Calculated properties

Formula  Space group  Functional  Result
SOCl$_2$  P2$_1$/m, #11  SevenNet-l3i5+D3(BJ) (machine-learned potential)  unit-cell volume 195.4 Å³; number of atoms in the cell 8
HfNbRu$_2$N$_4$  P3m1, #156  DFT (PBEsol)  unit-cell volume (8 atoms) 97.77 Å³; volume per atom 12.22 Å³
ZrWN$_2$  R$\bar{3}$m, #166  DFT (PBE)  unit-cell volume (hexagonal axes, Z = 3) 132.8 Å³; volume per atom 11.07 Å³
NaNb$_2$O$_4$(AsO$_4$)  P2$_1$/c, #14  r2SCAN meta-GGA  unit-cell volume (Z = 4) 624.5 Å³; volume per atom 13.01 Å³